Calculated properties

Within r2SCAN+D3(BJ)-ATM, MgVN2 (R-3m) is found to have a density of states within about 0.2 eV of the Fermi level of 0.216 states/eV per atom, a mean Fermi velocity of 2.093 10⁵ m/s, a spin polarisation near the Fermi level of 71.68 % and a largest spin moment on one atom of 0.893 μB.
Within TM, rhombohedral Ni₂Se₃ (R3̄m) (on the lattice of Pd2Se3) is found to have a density of states within about 0.2 eV of the Fermi level of 0.722 states/eV per atom.
Within HSE06 hybrid DFT, a monoclinic Nb₂ScO₆(010) slab (P2₁/c) (7.1 Å film) is found to have a density of states within about 0.2 eV of the Fermi level of 0.126 states/eV per atom.
Within DFT (PBEsol), a monoclinic Mo₅W₇(100) slab (C2/m) (6.7 Å film) is found to have a density of states within about 0.2 eV of the Fermi level of 0.932 states/eV per atom.
Ir2GaAl (P4/mmm) (on the lattice of Co2GaAl) was studied in r2SCAN+rVV10, where its density of states within about 0.2 eV of the Fermi level equals 0.202 states/eV per atom and its mean Fermi velocity equals 4.279 10⁵ m/s.
Within HSE06 hybrid DFT, trigonal PbSi₇ (P3m1) is found to have a density of states within about 0.2 eV of the Fermi level of 0.115 states/eV per atom.
tetragonal Au₃FeTi₄ (P4/mmm) (-1.5% biaxial strain in the (110) plane) was studied in TM, where its density of states within about 0.2 eV of the Fermi level equals 1.126 states/eV per atom.
Within WC, orthorhombic Nb (Fddd) (+1.5% biaxial strain in the (010) plane) is found to have a density of states within about 0.2 eV of the Fermi level of 1.104 states/eV per atom and a mean Fermi velocity of 5.513 10⁵ m/s.
cubic CoFeVGe (F4̄3m) was studied in r2SCAN-L, where its density of states within about 0.2 eV of the Fermi level equals 0.384 states/eV per atom, its mean Fermi velocity equals 2.085 10⁵ m/s, its spin polarisation near the Fermi level equals 90.46 % and its largest spin moment on one atom equals 1.085 μB.
orthorhombic Al₂In₂PAs₃ (Cmmm) was studied in WC, where its density of states within about 0.2 eV of the Fermi level equals 0.479 states/eV per atom.
Within HSE06 hybrid DFT, an orthorhombic AuRhLa₃(100) slab (Cmcm) (8.2 Å film) is found to have a density of states within about 0.2 eV of the Fermi level of 0.859 states/eV per atom.
tetragonal CuPd₃Fe₂ (P4/mmm) (on the lattice of Fe2Pd3Au) was studied in HSE06 hybrid DFT, where its density of states within about 0.2 eV of the Fermi level equals 0.302 states/eV per atom, its spin polarisation near the Fermi level equals -31.06 % and its largest spin moment on one atom equals 3.595 μB.
Within HSE06 hybrid DFT, an orthorhombic AlFe(001) slab (Imma) (8.2 Å film) (remark: doubtful: the cells may be in different spin or electronic states, so their differences needn't come from the stated change) is found to have a density of states within about 0.2 eV of the Fermi level of 0.214 states/eV per atom, a spin polarisation near the Fermi level of 10.13 % and a largest spin moment on one atom of 3.027 μB.
Within HSE06 hybrid DFT, Ca5PdAg4 (P4/mmm) (-0.5% uniaxial strain along [100]) is found to have a density of states within about 0.2 eV of the Fermi level of 0.467 states/eV per atom, an energy relative to the unstrained cell of 0.112 meV/atom and a uniaxial stress, positive in tension of -0.243 GPa.
tetragonal RuW₂ (I4/mmm) was studied in AM05, where its density of states within about 0.2 eV of the Fermi level equals 1.125 states/eV per atom and its mean Fermi velocity equals 4.180 10⁵ m/s.
Within DFT (PBEsol), orthorhombic RhIr₂ (Immm) is found to have a density of states within about 0.2 eV of the Fermi level of 0.979 states/eV per atom, a mean Fermi velocity of 5.476 10⁵ m/s, a shear modulus (Hill average) of 219.8 GPa, a Young's modulus (Hill average) of 548.0 GPa, a Poisson's ratio (Hill average) of 0.246 and a longitudinal speed of sound in a polycrystal of 5.796 km/s.
Within r2SCAN+SOC, a hexagonal Cu₆La₂P₃(101̄0) slab (P6̄2m) (6.2 Å film) is found to have a density of states within about 0.2 eV of the Fermi level of 0.330 states/eV per atom.
Within vdW-DF2, XA-type CoFe₂Si (+3% biaxial strain in the (001) plane) is found to have a density of states within about 0.2 eV of the Fermi level of 0.360 states/eV per atom, a mean Fermi velocity of 4.365 10⁵ m/s, a spin polarisation near the Fermi level of 35.17 % and a largest spin moment on one atom of 2.583 μB.
cubic InPd₂Mn (Fm3̄m) (+1.5% biaxial strain in the (001) plane, other dimensions held) was studied in DFT (PBEsol), where its density of states within about 0.2 eV of the Fermi level equals 0.482 states/eV per atom, its mean Fermi velocity equals 7.011 10⁵ m/s, its spin polarisation near the Fermi level equals -22.06 %, its largest spin moment on one atom equals 4.016 μB, its energy relative to the unstrained cell equals 6.416 meV/atom and its mean in-plane stress, positive in tension equals 4.144 GPa. As measured, unstrained InPd2Mn (cubic, Fm-3m) has an ordered moment of 4.3 μB (for Mn, 4.2 K).
tetragonal Pd₂Ti (I4/mmm) was studied in WC+SOC, where its density of states within about 0.2 eV of the Fermi level equals 0.723 states/eV per atom and its mean Fermi velocity equals 3.090 10⁵ m/s.
tetragonal Ag₄Ti (I4/m) was studied in HSE06 hybrid DFT (remark: doubtful: the average over energy may be far from the value at the Fermi level itself, and can even change the other way), where its density of states within about 0.2 eV of the Fermi level equals 0.462 states/eV per atom.
Within BLYP, tetragonal WGe₂ (I4/mmm) is found to have a density of states within about 0.2 eV of the Fermi level of 0.344 states/eV per atom and a mean Fermi velocity of 4.282 10⁵ m/s.
Within HSE12, tetragonal Sr₄SbAs (P4/mmm) is found to have a density of states within about 0.2 eV of the Fermi level of 0.373 states/eV per atom, a shear modulus (Hill average) of 18.22 GPa, a Young's modulus (Hill average) of 45.91 GPa, an elastic constant C11 of 54.53 GPa, an elastic constant C12 of 28.54 GPa and an elastic constant C13 of 12.25 GPa.
The (100) surface of HfNb2N (P4/nmm) (4.9 Å film) was studied in mBEEF, where its density of states within about 0.2 eV of the Fermi level equals 0.719 states/eV per atom.